First-principles data

According to r2SCAN, Pt₂Cu₃Zn (P2₁/m, No. 11) has a states at Fermi level with spin-orbit coupling of 0.33 per eV per atom and a cohesive energy with spin-orbit coupling of 4.16 eV/atom.

At the r2SCAN level, Na₅PbO₅ (C2/m, No. 12) shows a states at Fermi level with spin-orbit coupling of 0.26 per eV per atom.

At the r2SCAN+rVV10 level, RbYbS₂ (R-3m, No. 166) shows a states at Fermi level with spin-orbit coupling of 0.51 per eV per atom.

At the r2SCAN level, Sr₃Ca₂Pt₂ (C2/c, No. 15) shows a states at Fermi level with spin-orbit coupling of 0.53 per eV per atom.

At the r2SCAN level, Ce₄AmO₁₀ (I4/mmm, No. 139) shows a states at Fermi level with spin-orbit coupling of 0.13 per eV per atom.

At the r2SCAN level, Mg₆IrZn₅ (P2/m, No. 10) shows a states at Fermi level with spin-orbit coupling of 0.29 per eV per atom and a cohesive energy with spin-orbit coupling of 2.16 eV/atom.

According to r2SCAN, Hf₃NiAl₃Si₂ (P-62m, No. 189) has a states at Fermi level with spin-orbit coupling of 0.51 per eV per atom and a cohesive energy with spin-orbit coupling of 5.41 eV/atom.

At the r2SCAN level, Ti₂WGa (P4/mmm, No. 123) shows a states at Fermi level with spin-orbit coupling of 0.57 per eV per atom.